formula  symmetry  theory  remark  B/G  longitudinal sound velocity [km s⁻¹]  transverse speed of sound [km s⁻¹]  average speed of sound [km s⁻¹]  Debye temperature [K]  theoretical minimum κ_L [W/m·K]
TiCoRhSn  F-43m, cubic  r²SCAN  metallic, and in good metals electrons carry most of the heat  2.52  5.52  2.81  3.15  380  1.0
HfBe13  Fm-3c, cubic  r²SCAN  metallic, and in good metals electrons carry most of the heat  0.92  8.89  5.91  6.47  933  2.7
SiSe2F5  C2/m, monoclinic  r²SCAN+rVV10  metallic, and in good metals electrons carry most of the heat  2.10  4.16  2.25  2.51  300  0.78
Zn2InF8  P-1, triclinic  r²SCAN+rVV10  -  2.37  3.76  1.96  2.19  280  0.79
Sr2B2O5  P-1  r²SCAN  -  2.52  5.50  2.80  3.14  388  1.1
Cr6CN2  P-31m, trigonal  r²SCAN  metallic, and in good metals electrons carry most of the heat  1.31  7.42  4.56  5.04  688  1.9
Sr2Ir2In3Sn  Cm, monoclinic  r²SCAN  metallic, and in good metals electrons carry most of the heat  1.92  3.49  1.94  2.16  221  0.49
SrZnCl4  I4_1/a, tetragonal  r²SCAN+rVV10  -  2.50  4.34  2.22  2.48  253  0.57
Na2WO2F4  Pbcn, orthorhombic  r²SCAN  -  2.29  3.77  1.98  2.22  275  0.75
NiRhB  C2/m  r²SCAN  metallic, and in good metals electrons carry most of the heat  3.63  6.06  2.72  3.07  424  1.4
B2 NiZn  -  r²SCAN  metallic, and in good metals electrons carry most of the heat  3.27  5.20  2.42  2.73  359  1.1
boron monoselenide (BSe)  R-3m, rhombohedral  r²SCAN+rVV10  -  1.27  4.78  2.96  3.26  383  0.93
Na6SrI8  Fm-3m  r²SCAN+rVV10  -  1.67  2.74  1.58  1.75  159  0.31
Ta6Rh5Pt  Immm, orthorhombic  r²SCAN  metallic, and in good metals electrons carry most of the heat  2.75  4.92  2.44  2.73  325  0.87
CaLaNiO4  I4mm, tetragonal  r²SCAN+U  metallic, and in good metals electrons carry most of the heat  1.94  6.73  3.72  4.15  534  1.5
La2MgS3  P-3m1, trigonal  r²SCAN  metallic, and in good metals electrons carry most of the heat  1.97  5.22  2.87  3.20  335  0.75
BiAuOS  P2_1, monoclinic  r²SCAN  -  1.95  2.10  1.16  1.29  139  0.32
YPd3O6  Cmmm  r²SCAN  metallic, and in good metals electrons carry most of the heat  2.94  6.38  3.09  3.47  451  1.3
La2Pt6ZnB  R-3m, rhombohedral  r²SCAN  metallic, and in good metals electrons carry most of the heat  2.80  4.03  1.98  2.23  251  0.64
AgBiZrS4  Imma, orthorhombic  r²SCAN  -  2.76  4.23  2.09  2.35  242  0.56
SrBiCuSe3  P2_1/m, monoclinic  r²SCAN+rVV10  -  1.93  3.60  2.00  2.22  223  0.48
CuCo11O16  P2/m, monoclinic  r²SCAN+U  -  2.52  7.39  3.77  4.22  593  1.8
C13H5F5O2  P2_1, monoclinic  r²SCAN+rVV10  -  2.16  3.39  1.81  2.02  276  0.82
VWMo2  P4/mmm, tetragonal  r²SCAN  metallic, and in good metals electrons carry most of the heat  2.33  5.97  3.12  3.49  421  1.1